Calculated properties

crystal, space group, system, functional, result, measured
Rb5Ce2Br12, C2/m, -, r2SCAN+U, energy above hull 87 meV/atom; states at Fermi level 0.48 per eV per atom; unenhanced Sommerfeld coefficient 21.5 mJ/(mol K²); density 3.77 g/cm³, -
MgNb2Ir3, "P4/mmm, No. 123", -, r2SCAN, energy above hull 36 meV/atom; cohesive energy 6.54 eV/atom; states at Fermi level 0.78 per eV per atom; unenhanced Sommerfeld coefficient 10.98 mJ/(mol K²); density 13.93 g/cm³; formation energy with spin-orbit coupling -0.542 eV/atom, -
NbSeS, "R-3m, No. 166", -, PBEsol+DMFT, electronic heat capacity coefficient γ 5.370 mJ/(mol K²), -
Zr4GeC2S, "P-6m2, No. 187", -, r2SCAN, energy above hull 32 meV/atom; cohesive energy 6.82 eV/atom; states at Fermi level 0.40 per eV per atom; unenhanced Sommerfeld coefficient 7.52 mJ/(mol K²); density 6.38 g/cm³, -
ScNbRu2, P4/mmm, -, r2SCAN, energy above hull 25 meV/atom; cohesive energy 6.33 eV/atom; states at Fermi level 0.25 per eV per atom; unenhanced Sommerfeld coefficient 2.36 mJ/(mol K²); density 8.86 g/cm³, -
In3Se2, "R-3m, No. 166", -, "r2SCAN+rVV10, harmonic", ratio of the lowest phonon gap's upper edge to its lower (1 if there is no gap) by r2SCAN 1; zero-point energy by r2SCAN 17.1 meV per atom; vibrational entropy at 298 K by r2SCAN 238.0 J/(mol K), -
DyNiO3, Pnma, -, r2SCAN+U, energy above hull 0.0 meV/atom; states at Fermi level 0.12 per eV per atom; unenhanced Sommerfeld coefficient 1.45 mJ/(mol K²); density 8.46 g/cm³; net moment without 4f moments 1 μB per formula unit, -
YSi5, "P2/m, No. 10", -, "PET-MAD, harmonic, on a structure that the potential relaxed and DFT didn't", ratio of the lowest phonon gap's upper edge to its lower (1 if there is no gap) by a learned potential 1; zero-point energy by a learned potential 52.2 meV per atom; vibrational entropy at 298 K by a learned potential 138.0 J/(mol K), -
Au6ZnSn2, "Cmmm, No. 65", -, r2SCAN, energy above hull 97 meV/atom; cohesive energy 3.20 eV/atom; states at Fermi level 0.36 per eV per atom; unenhanced Sommerfeld coefficient 7.74 mJ/(mol K²); density 13.68 g/cm³; formation energy with spin-orbit coupling -0.022 eV/atom, -
CaNiRh2Ga4, "R-3m, No. 166", -, r2SCAN, energy above hull 69 meV/atom; cohesive energy 4.20 eV/atom; states at Fermi level 0.49 per eV per atom; unenhanced Sommerfeld coefficient 9.28 mJ/(mol K²); density 7.32 g/cm³, -
YScB12, "P4/mmm, No. 123", -, r2SCAN, energy above hull 82 meV/atom; cohesive energy 6.25 eV/atom; states at Fermi level 0.15 per eV per atom; unenhanced Sommerfeld coefficient 4.9 mJ/(mol K²); density 3.23 g/cm³, -
ZrRuGa, "P-62m, No. 189", -, PBEsol+DMFT, electronic heat capacity coefficient γ 2.022 mJ/(mol K²), -
Co2NiSi2, "Pmma, No. 51", -, r2SCAN, energy above hull 89 meV/atom; cohesive energy 5.05 eV/atom; states at Fermi level 0.43 per eV per atom; unenhanced Sommerfeld coefficient 5.00 mJ/(mol K²); density 6.84 g/cm³, -
Nd2CoMnO6, "P2_1/c, No. 14", -, r2SCAN+U, isochoric heat capacity (50 K) 28 J/(mol K); isochoric heat capacity (100 K) 79 J/(mol K); isochoric heat capacity (200 K) 158 J/(mol K); isochoric heat capacity (298 K) 197 J/(mol K); isochoric heat capacity (600 K) 234 J/(mol K); isochoric heat capacity (1000 K) 244 J/(mol K), -
LaZn2AlSi, "Imm2, No. 44", -, r2SCAN, energy above hull 3 meV/atom; cohesive energy 3.53 eV/atom; states at Fermi level 0.24 per eV per atom; unenhanced Sommerfeld coefficient 2.85 mJ/(mol K²); density 5.66 g/cm³, -
LaPt2GeSi, P4/nmm, -, r2SCAN, energy above hull 0.0 meV/atom; cohesive energy 5.89 eV/atom; states at Fermi level 0.51 per eV per atom; unenhanced Sommerfeld coefficient 6.05 mJ/(mol K²); density 11.09 g/cm³; formation energy with spin-orbit coupling -1.103 eV/atom, -
YPdZn, "Pnma, No. 62", -, r2SCAN, energy above hull 0.0 meV/atom; cohesive energy 4.00 eV/atom; states at Fermi level 0.47 per eV per atom; unenhanced Sommerfeld coefficient 3.30 mJ/(mol K²); density 7.44 g/cm³, -
rocksalt titanium carbide (TiC), -, under uniaxial strain of -1% in the [110] direction, PBEsol+DMFT, electronic heat capacity coefficient γ 0.694 mJ/(mol K²), "unstrained TiC (B1 (NaCl type), Fm-3m): Sommerfeld coefficient 0.51 mJ/(mol K²)"
Rb2Pu3Se6, "C2/m, No. 12", -, r2SCAN+rVV10, energy above hull 18 meV/atom; cohesive energy 4.39 eV/atom; states at Fermi level 0.51 per eV per atom; unenhanced Sommerfeld coefficient 13.1 mJ/(mol K²); density 6.16 g/cm³; formation energy with spin-orbit coupling -1.747 eV/atom, -
NbWB2, Amm2, -, PBEsol+DMFT, electronic heat capacity coefficient γ 3.880 mJ/(mol K²), -
Pt4AgB, C2/c, -, r2SCAN, energy above hull 73 meV/atom; cohesive energy 5.44 eV/atom; states at Fermi level 0.36 per eV per atom; unenhanced Sommerfeld coefficient 5.10 mJ/(mol K²); density 17.09 g/cm³; formation energy with spin-orbit coupling -0.112 eV/atom, -
TaNi2Ga(110) surface, "Fm-3m, No. 225", t_film = 4.2 Å, PBEsol+DMFT, electronic heat capacity coefficient γ 4.336 mJ/(mol K²), -
K3Cu3P2, "R-3m, No. 166", -, PBEsol, lowest optical phonon at the zone centre (negative if imaginary) 81.10 cm⁻¹; mean linear thermal expansion coefficient at 300 K 28.41 10⁻⁶/K; thermal expansion coefficient across the c axis at 300 K 38.56 10⁻⁶/K; thermal expansion coefficient along the c axis at 300 K 8.112 10⁻⁶/K; mean Grüneisen parameter at 300 K 1.481; heat capacity at constant pressure at 300 K 194.80 J/(mol K), -
Zr3NbN3, Cmcm, -, r2SCAN, energy above hull 78 meV/atom; cohesive energy 7.01 eV/atom; states at Fermi level 0.48 per eV per atom; unenhanced Sommerfeld coefficient 7.98 mJ/(mol K²); density 7.30 g/cm³, -
Y2ZrInO, P4/mmm, -, r2SCAN, energy above hull 141 meV/atom; cohesive energy 5.27 eV/atom; states at Fermi level 0.50 per eV per atom; unenhanced Sommerfeld coefficient 5.95 mJ/(mol K²); density 6.42 g/cm³, -
ordered Hf2.5Ti0.5Zn2, "P4/mmm, No. 123", -, r2SCAN, energy above hull 39 meV/atom; cohesive energy 4.42 eV/atom; states at Fermi level 0.57 per eV per atom; unenhanced Sommerfeld coefficient 6.65 mJ/(mol K²); density 10.97 g/cm³; formation energy with spin-orbit coupling -0.187 eV/atom, -
Sr2Rh4GaSb3, "P-4m2, No. 115", -, r2SCAN, energy above hull 17 meV/atom; cohesive energy 4.37 eV/atom; states at Fermi level 0.67 per eV per atom; unenhanced Sommerfeld coefficient 15.9 mJ/(mol K²); density 8.00 g/cm³; formation energy with spin-orbit coupling -0.779 eV/atom, -
Ti3VAl2C2, "P3m1, No. 156", -, r2SCAN, cohesive energy 5.88 eV/atom; states at Fermi level 0.43 per eV per atom; unenhanced Sommerfeld coefficient 8.16 mJ/(mol K²); density 4.26 g/cm³, -
NbMn2Pt9, P4/mmm, -, r2SCAN, energy above hull 7 meV/atom; cohesive energy 5.93 eV/atom; states at Fermi level 0.71 per eV per atom; unenhanced Sommerfeld coefficient 20.2 mJ/(mol K²); density 17.8 g/cm³; formation energy with spin-orbit coupling -0.576 eV/atom, -
Co2NiSi6, "P-3m1, No. 164", -, PBEsol+DMFT, electronic heat capacity coefficient γ 5.103 mJ/(mol K²), -
MnFe, Cmmm, -, PBEsol+DMFT, electronic heat capacity coefficient γ 14.512 mJ/(mol K²), -
ErNiSi3, "Cmmm, No. 65", -, r2SCAN, isochoric heat capacity (50 K) 21.5 J/(mol K); isochoric heat capacity (100 K) 57.0 J/(mol K); isochoric heat capacity (200 K) 94.5 J/(mol K); isochoric heat capacity (298 K) 109.0 J/(mol K); isochoric heat capacity (600 K) 120.5 J/(mol K); isochoric heat capacity (1000 K) 123.0 J/(mol K), -